Computed values

## monoclinic PdPt3S4 (space group C2/m, monoclinic)
hybrid DFT (HSE06) results
cell volume V (16 atoms): 270.4 Å³

## Ni3CuAl2 (space group P-6m2)
MACE-MPA-0 (machine-learned potential) results
cell volume V: 71.48 Å³
number of atoms in the cell: 6